DFT results

compound & space group & functional & remark & result \\
\hline
LaYRuPd & F-43m & DFT-PBEsol & - & unit cell volume (Z = 4) 338.3 Å³; volume per atom 21.14 Å³ \\
ZrV$_{5}$CN$_{5}$ & P3m1 & DFT-PBEsol & - & unit cell volume 107.7 Å³; number of formula units Z 1 \\
Na$_{5}$Li$_{3}$Cl$_{8}$ & R$\bar{3}$m & DFT-r2SCAN & - & unit-cell volume (hexagonal axes) 963.4 Å³; number of formula units Z 3 \\
NaMn$_{2}$Si$_{3}$O$_{9}$ & P$\bar{1}$ & PBE+U & - & volume of the conventional unit cell 353.1 Å³; number of formula units Z 2 \\
Be$_{2}$AlVO$_{6}$ & C2 & DFT-r2SCAN & - & volume of the conventional unit cell (Z = 2) 169.6 Å³ \\
YLu$_{3}$Cu$_{4}$C$_{4}$ & I$\bar{4}$2m & r2SCAN+SOC & - & volume of the conventional unit cell (Z = 2) 359.8 Å³ \\
Sr4MoWO8 & Cmmm & DFT-PBEsol & doubtful & volume of the conventional unit cell 390.0 Å³; number of formula units Z 2 \\
Cu5Zn2 & C2/m & PET-OMat-S (machine-learned potential) & - & unit cell volume (14 atoms) 174.5 Å³ \\
Ag$_{32}$Pt(SO$_{4}$)$_{8}$Te$_{7}$ & R3 & r2SCANh & - & unit cell volume (hexagonal axes) 3982 Å³; number of atoms in the cell 240 \\
LaYB$_{4}$C$_{4}$ & P4/m & DFT-PBEsol & - & unit cell volume (Z = 1) 106.9 Å³ \\
MgScSi$_{6}$ & P4/mmm & DFT-PBEsol & - & conventional cell volume (8 atoms) 122.7 Å³; volume per atom 15.34 Å³ \\
Be2GeO4 & I-42d & DFT-r2SCAN & - & cell volume V (Z = 4) 242.5 Å³ \\
PdAgC$_{2}$ & P6$_{3}$/mmc & DFT (LDA) & - & unit-cell volume (Z = 2) 96.20 Å³ \\
PbTl$_{2}$MoWO$_{8}$ & R3m & PET-OMAD-S (machine-learned potential) & - & unit cell volume (hexagonal axes, 39 atoms) 677.4 Å³ \\
CaSnBr$_{4}$ & C2/m & rVV10 & - & conventional cell volume 399.3 Å³; number of atoms in the cell 12 \\
FeMoO₄ (iron(II) molybdate) & #63 & DFT-r2SCAN & - & unit cell volume (Z = 4) 319.8 Å³ \\
Rb$_{6}$AuCuO$_{2}$ & P$\bar{6}$m2 & PET-MAD-S 1.6 (machine-learned potential) & - & volume of the conventional unit cell 344.1 Å³; number of atoms in the cell 10 \\
Zn4S3Te & R3m & DFT-HSE06 & - & unit cell volume (hexagonal axes) 528.9 Å³; number of atoms in the cell 24 \\
NaYNi₄B₄ (sodium yttrium nickel boride) & C2, monoclinic & DFT-r2SCAN & - & volume of the unit cell (Z = 2) 234.8 Å³ \\
Ca$_{2}$PdGa$_{3}$Al$_{4}$ & P$\bar{4}$m2 & WC & - & unit-cell volume 194.6 Å³; number of formula units Z 1; volume per atom 19.46 Å³ \\
CsH$_{5}$P$_{2}$O$_{8}$ & P$\bar{1}$ & PET-OMat-S+D3(BJ) (machine-learned potential) & - & unit cell volume 389.7 Å³; number of formula units Z 2 \\
Nb$_{2}$Rh$_{2}$B$_{3}$ & C2/c & DFT-r2SCAN & - & unit cell volume 315.0 Å³; number of formula units Z 4 \\
SrTa2S5O & Cm & DFT-r2SCAN & - & unit cell volume 402.7 Å³; number of atoms in the cell 18; volume per atom 22.37 Å³ \\
Ba$_{12}$Au$_{6}$Bi & Im$\bar{3}$ & DFT-r2SCAN & - & unit cell volume 1569 Å³; number of atoms in the cell 38; volume per atom 41.30 Å³ \\